Ca3Ru in Cmcm was studied in r²SCAN+rVV10, where its number of 4d electrons per ruthenium atom in filled states equals 8.4 and its occupied Ru 4d band center relative to the Fermi level equals -1.09 eV.
PdLaCaSi3 in #69 was studied in r2SCAN, where its number of 5d electrons per lanthanum atom in filled states equals 2.2, its occupied La 5d band center relative to the Fermi level equals -2.55 eV, its number of 4f electrons per lanthanum atom in filled states equals 0.2, its occupied La 4f band center relative to the Fermi level equals -1.82 eV, its number of 4d electrons per palladium atom in filled states equals 9.4 and its occupied Pd 4d band center relative to the Fermi level equals -3.54 eV.